RhPt2Sn [P4/mmm], +1.2% axial strain in the [110] direction by HSE06 -> lowest optical phonon at the zone centre (negative if imaginary) 106.8 cm⁻¹
NaIrSSe [R3m] by vdW-DF2 -> lowest optical phonon at the zone centre (negative if imaginary) -28.19 cm⁻¹
CsInMo2O8 [P-3m1], using the RbInMo2O8 cell parameters by HSE06 -> lowest optical phonon at the zone centre (negative if imaginary) -38.40 cm⁻¹
PdAg5 [Cmmm] by HSE06 -> lowest optical phonon at the zone centre (negative if imaginary) 96.38 cm⁻¹
GeSi11 [P-4m2] by GFN1-xTB (tight binding) -> lowest optical phonon at the zone centre (negative if imaginary) 75.14 cm⁻¹
Th2NBiO [P3m1] by SevenNet-0 (machine-learned potential) -> lowest optical phonon at the zone centre (negative if imaginary) 59.00 cm⁻¹
Ta4NiCo [I422], ε = +1.5% along [001], all other strain components zero by HSE06 -> lowest optical phonon at the zone centre (negative if imaginary) -40.11 cm⁻¹
ilmenite-type ZnSiO3 [R-3], -0.75% uniaxial strain along [1-100] by PBEsol -> lowest optical phonon at the zone centre (negative if imaginary) 141.7 cm⁻¹
WPt2 [Immm], +1% isotropic strain within the (001) plane by EAM (force field) -> lowest optical phonon at the zone centre (negative if imaginary) 55.32 cm⁻¹
ordered TiFeRhAl0.5Ga0.5 [P-4m2] by MACE-MPA-0 (machine-learned potential) -> lowest optical phonon at the zone centre (negative if imaginary) 140.8 cm⁻¹
BaMg3La2 [P4/mmm] by PBEsol -> lowest optical phonon at the zone centre (negative if imaginary) 60.13 cm⁻¹
ScCu2GaO4 [P-3m1] by r2SCAN -> lowest optical phonon at the zone centre (negative if imaginary) 52.46 cm⁻¹
BaMg2Sb2 [I4/mmm] by PBEsol -> lowest optical phonon at the zone centre (negative if imaginary) 55.06 cm⁻¹, mean lattice thermal conductivity at 300 K 1.700 W/(m K), lattice thermal conductivity across the c axis at 300 K 2.044 W/(m K), lattice thermal conductivity along the c axis at 300 K 1.012 W/(m K), mean lattice thermal conductivity at 300 K with a single isotope of each element 1.787 W/(m K)
ordered Cd0.25Zn0.75Se0.25Te0.75 [Pmm2], using the MgZn3SeTe3 cell parameters by PBEsol -> lowest optical phonon at the zone centre (negative if imaginary) 42.81 cm⁻¹
ordered In0.6Ga0.4As0.4P0.6 [R3m] by GAM -> lowest optical phonon at the zone centre (negative if imaginary) 38.07 cm⁻¹
Y5Si [C2/m] by PBEsol -> lowest optical phonon at the zone centre (negative if imaginary) 37.17 cm⁻¹
TlCuHfSe3 [Cmcm] by r2SCAN -> lowest optical phonon at the zone centre (negative if imaginary) 26.90 cm⁻¹, mean lattice thermal conductivity at 300 K 0.913 W/(m K), mean lattice thermal conductivity at 300 K with a single isotope of each element 0.918 W/(m K)
NiO2F2 [P-1], -1.2% uniaxial strain along [010] by r²SCAN+rVV10 -> lowest optical phonon at the zone centre (negative if imaginary) 163.7 cm⁻¹
CaMnF6 [R-3], ε = -4.5% along [0001], all other strain components zero by SevenNet-l3i5 (machine-learned potential) -> lowest optical phonon at the zone centre (negative if imaginary) 49.04 cm⁻¹
Y3Ru2Pt [P4/mmm] by PBEsol -> lowest optical phonon at the zone centre (negative if imaginary) 65.20 cm⁻¹, resistivity from phonons at 300 K (in the basal plane) 8.593 μΩ cm, resistivity from phonons at 300 K (along c) 5.304 μΩ cm, electron-phonon coupling constant λ 0.134, electrons' mean free path at 300 K 23.72 nm
Ba2Zn4Bi3P [C222] by PET-MAD-S 1.6 (machine-learned potential) (remark: doubtful: it relaxed to a cell whose proportions differ from the given one's by over 8%) -> lowest optical phonon at the zone centre (negative if imaginary) 34.65 cm⁻¹
PdNi2Sn4 [R-3m] by PBEsol -> lowest optical phonon at the zone centre (negative if imaginary) 82.14 cm⁻¹
LiYSe2 [R-3m] by PBEsol -> lowest optical phonon at the zone centre (negative if imaginary) 131.0 cm⁻¹, lattice thermal conductivity along the c axis at 300 K 1.217 W/(m K)
ZrCrAu8 [P4/m] by PBEsol -> lowest optical phonon at the zone centre (negative if imaginary) 60.57 cm⁻¹
CuAu2NiIn [P3m1], on the lattice of CuAu2AgIn by PBEsol -> lowest optical phonon at the zone centre (negative if imaginary) 45.92 cm⁻¹
CaCo3SnGe [P-6m2] by HSE06 -> lowest optical phonon at the zone centre (negative if imaginary) 27.55 cm⁻¹
Pb2TiNbO6 [P4/mmm], -1% isotropic strain within the (001) plane by HSE06 -> lowest optical phonon at the zone centre (negative if imaginary) -36.06 cm⁻¹
ordered Zr0.5Ti0.5GeO4 [C222] by PBEsol -> lowest optical phonon at the zone centre (negative if imaginary) 118.1 cm⁻¹, mean lattice thermal conductivity at 300 K 10.67 W/(m K), mean lattice thermal conductivity at 300 K with a single isotope of each element 10.78 W/(m K)
ScNi4Au [F-43m], +3.6% axial strain in the [111] direction by PBEsol -> lowest optical phonon at the zone centre (negative if imaginary) 104.8 cm⁻¹
CuAgIn2S4 [I-4] by HSE06 -> lowest optical phonon at the zone centre (negative if imaginary) 51.36 cm⁻¹
ZnGeN2 [I-42d], -1% isotropic strain within the (001) plane by PBEsol -> lowest optical phonon at the zone centre (negative if imaginary) 165.1 cm⁻¹
CuHg2ScSe4 [I-4], using the CuHg2AlSe4 cell parameters by r2SCAN -> lowest optical phonon at the zone centre (negative if imaginary) 16.71 cm⁻¹